According to PBEsol+DMFT at 1200 K, paramagnetic, SrMn2O4 (space group Ama2) (double counting: following, kelvin: 1200) has a gap in the paramagnetic DMFT spectral function of 1.8 eV, a largest persistent on-site moment along one axis in the paramagnetic DMFT solution of 3.9 Bohr magnetons and a maximum root-mean-square z component of the instantaneous local moment in DMFT of 3.98 Bohr magnetons.

According to PBEsol+DMFT at 600 K, paramagnetic, Ni2Pd4CuZn (space group I4/mmm) (double counting: following, kelvin: 600) has a gap in the paramagnetic DMFT spectral function of 0.0 eV, a largest persistent on-site moment along one axis in the paramagnetic DMFT solution of 0.8 Bohr magnetons and a maximum root-mean-square z component of the instantaneous local moment in DMFT of 1.11 Bohr magnetons.